DFT results

Q: What does DFT (r2SCAN) give for Mn3Ni (Fm-3m)?
A: The local magnetic moment on Ni is 0.80 μ_B.

Task: estimate the r2SCAN+U result for F8K3W (Cmc2_1).
Answer: local magnetic moment on W 0.48 μ_B

Task: estimate the r2SCAN+U+rVV10 result for I7SV3 (Cm).
Answer: local magnetic moment on S -0.13 μ_B

Q: What does DFT (r2SCAN) give for La2US5 (Pnma)?
A: The local magnetic moment on U is 1.88 μ_B.